Simulation summary

HSE06 hybrid DFT run on AlCd₂NaF₈ in Cmmm, orthorhombic finished: calculated E_g = 6.40 eV
r2SCAN meta-GGA run on AlZn₂Au₄Ca in R3̄m, rhombohedral finished: λ at the reflectance dip = 530 nm, reflectance at the dip = 65 %
r2SCAN+rVV10 run on Ba₄Sb₂Te in I4̄2d, tetragonal finished: ρ_calc = 5.37 g cm⁻³, E_hull (compound itself excluded from the hull) = -50 meV per atom, cohesive energy (E_coh) = 4.01 eV/atom
CAM-B3LYP run on ordered MgGe₀.₅Si₀.₅As₂ in I4̄, tetragonal finished: elastic stiffness constant C33 = 87.15 GPa, elastic stiffness constant C44 = 51.14 GPa, Poisson's ratio (Voigt–Reuss–Hill average) = 0.262, isotropic aggregate V_P = 5.440 km/s, S-wave velocity of the polycrystalline material = 3.090 km/s, Debye temperature (elastic) = 354.7 K
DD-r2SCANH with spin-orbit coupling run on wurtzite CdS in P63mc finished: calculated E_g = 2.73 eV; vs observed: band gap 2.42 eV (hexagonal)
r2SCAN meta-GGA run on spinel Sc₂ZnS₄ finished: 3d-projected electron count per Zn site in the occupied bands = 10, centroid of the occupied Zn 3d PDOS (E_VBM = 0) = -6.30 eV, 3d-projected electron count per Sc site in the occupied bands = 1.6, 3p-projected electron count per S site in the occupied bands = 4.9, centroid of the occupied S 3p PDOS (E_VBM = 0) = -2.23 eV
r2SCAN+rVV10 run on ML WSSe (S side down) contacted by PtTe finished: W_ad (unrelaxed) = 0.328 J m-2, equilibrium interlayer distance d_eq = 3.40 Å, contact work function = 4.77 eV, vacuum level (VL) shift due to the added sheet = -0.621 eV
DFT (PBEsol) run on In₂MoTi₃ in P4/mmm, tetragonal finished: min. optical phonon freq. at Γ (imag. as negative) = 86.32 cm⁻¹, phonon-limited basal-plane resistivity at 300 K = 63.51 μΩ·cm, e-ph coupling constant = 0.418, conduction-electron mean free path at 300 K = 4.058 nm
DFT (PBEsol) run on Li₄NCl in R3̄m, rhombohedral, +1% biaxial strain in the (0001) plane (remark: without LO-TO splitting) finished: highest optical phonon frequency at Γ = 623 cm⁻¹
r2SCAN meta-GGA run on HfIn2 in P4/mmm, Sn substituting for In, 1 in 16 finished: DOS within ~0.4 eV of E_F = 0.636 states/eV per atom
r2SCAN meta-GGA run on V5AlC2 in Immm finished: G = 106 GPa, Young's modulus of elasticity = 274 GPa, Poisson ratio = 0.30, ρ_calc = 5.55 g cm⁻³, bulk modulus (K) = 223 GPa, universal anisotropy factor A_U = 0.42
r2SCANh run on Lu2MoO6 in C2/c finished: magnetization M = 0.00 μ_B/atom